Calculated properties

When Br<sub>3</sub>HgRb in P4/mmm, no. 123 is calculated with DD-RSH-CAM with spin-orbit coupling, the theoretical band gap is 2.88 eV.
When In<sub>4</sub>S<sub>4</sub>SeTe in Imm2, no. 44 is calculated with DFT-HSE06, the theoretical band gap is 2.42 eV.